Calculated properties

hexagonal Ti₄₈PbSi₁₅ (P6̄m2, hexagonal)
functional: r²SCAN
unit cell volume (Z = 1): 1001 Å³

monoclinic MnPtNi₄ (C2/m, monoclinic)
functional: GGA-PBEsol
unit cell volume: 138.3 Å³
number of atoms in the cell: 12

rhombohedral zinc metagermanate (ZnGeO₃) (R3m, rhombohedral)
functional: r²SCAN
unit cell volume (hexagonal axes, Z = 3): 156.3 Å³

cubic ordered Cd₀.₇₅Hg₀.₂₅Se (P4̄3m, cubic)
functional: Stillinger-Weber (force field)
unit cell volume (8 atoms): 222.4 Å³

RbAu (Fm-3m)
functional: r2SCAN+rVV10
unit cell volume: 320.5 Å³
number of formula units Z: 4

orthorhombic YFe₄Ge₂ (Pnnm, orthorhombic)
functional: r²SCAN
unit cell volume: 211.1 Å³
number of formula units Z: 2

rhombohedral Fr₂RbEuCl₆ (R3̄m, rhombohedral)
functional: r2SCAN+rVV10
unit cell volume (hexagonal axes, 30 atoms): 1138 Å³
volume per atom: 37.94 Å³

orthorhombic RbLiO (Pnma, orthorhombic)
functional: r²SCAN
unit cell volume: 202.3 Å³
number of atoms in the cell: 12